Ni2CoFe3 in Pmmm, orthorhombic
functional: DFT-PBE
remark: another spin order may be lower
total spin moment: 10.60 μB per formula unit

Y2NiFeO6 in P21/c
functional: r²SCAN+U
remark: the magnetic order is undecided
total spin moment: 0.00 μB per formula unit

FeGeO6H6 in P1, triclinic
functional: DFT (LDA)
total spin moment: 4.00 μB per formula unit

IrRuCsAs2 in P42/mmc, tetragonal
functional: DFT (r2SCAN)
total spin moment: 0.00 μB per formula unit

SnHf16Ba15O48 in I4mm, tetragonal
functional: r²SCAN0
total spin moment: 0.00 μB per formula unit

Cu2Co5Cr in I4/mmm, tetragonal
functional: BEEF-vdW
remark: doubtful; another spin order may be lower
total spin moment: 4.59 μB per formula unit

NaCl-type thulium monosulphide
functional: SOGGA
remark: other calculations of this phase find no net moment
total spin moment: 1.18 μB per formula unit

GaIn4CuO8 in F-43m, cubic
functional: BEEF-vdW
total spin moment: 0.31 μB per formula unit

TlInBr3 in P21/c
functional: r²SCAN+rVV10
total spin moment: 0.00 μB per formula unit

FeO in Fm-3m
functional: DFT (LDA)
remark: other calculations of this phase find no net moment
total spin moment: 3.99 μB per formula unit

Ba3SrCr4P8O32 in C2/m, monoclinic
functional: r²SCAN+U
remark: the magnetic order is undecided
total spin moment: 8.00 μB per formula unit

manganous bromide (MnBr2) in P-3m1, trigonal
functional: r²SCAN+rVV10
total spin moment: 0.00 μB per formula unit

NbSeBr3 in P2/c, monoclinic
functional: r²SCAN+rVV10
total spin moment: 0.00 μB per formula unit

Ag5MnO2 in R-3m, rhombohedral
functional: DFT (r2SCAN)
total spin moment: 0.00 μB per formula unit

Pr4Ra3O9 in R3, rhombohedral
functional: DFT-PBEsol
remark: 4f moments left out
total spin moment: 0.00 μB per formula unit

Fe3LiC in Pm-3m, cubic
functional: PBEsol+SOC
total spin moment: 5.00 μB per formula unit

TiGa2BaO6 in C2/m, monoclinic
functional: DFT (r2SCAN)
total spin moment: 0.00 μB per formula unit

K2NaBF6 in Fm-3m
functional: DFT (r2SCAN)
total spin moment: 0.00 μB per formula unit

NiVNb6 in I4/mmm, tetragonal
functional: DFT (r2SCAN)
total spin moment: 0.00 μB per formula unit

ErLaO3 in P3m1, trigonal
functional: DFT-PBE
remark: other calculations of this phase find no net moment
total spin moment: 3.0 μB per formula unit

Fe15O16 in P1, triclinic
functional: r²SCAN+U
total spin moment: 4.00 μB per formula unit

RuPrSi2 in P21/m, monoclinic
functional: HISS
remark: other calculations of this phase find no net moment
total spin moment: 2.04 μB per formula unit

ThK2I6 in P-31m, trigonal
functional: vdW-DF-cx
total spin moment: 0.00 μB per formula unit

Mn3LiCsO6 in C2, monoclinic
functional: PBE+U
remark: another spin order may be lower
total spin moment: 3.00 μB per formula unit

V2MgO5 in Cmcm, orthorhombic
functional: HSE12
remark: other calculations of this phase find no net moment
total spin moment: 2.0 μB per formula unit

Ti4Cr2Ga3C3 in C2/c
functional: DFT (r2SCAN)
total spin moment: 0.00 μB per formula unit

Al4AgO7 in C2/m, monoclinic
functional: DFT-PBEsol
total spin moment: 0.00 μB per formula unit

Fe3PdPtNi7 in Pmmm
functional: BLYP
remark: another spin order may be lower
total spin moment: 14.04 μB per formula unit

ZnCdNa2F6 in R3, rhombohedral
functional: DFT (r2SCAN)
total spin moment: 0.00 μB per formula unit

Al4Th in Imma, orthorhombic
functional: BEEF-vdW
total spin moment: 0.00 μB per formula unit

Ni9PtFe2 in P4/mmm, tetragonal
functional: revTPSS
remark: another spin order may be lower
total spin moment: 11.42 μB per formula unit

MnSc2Mg2S6 in C2/m, monoclinic
functional: DFT (r2SCAN)
remark: other calculations of this phase find no net moment
total spin moment: 5.00 μB per formula unit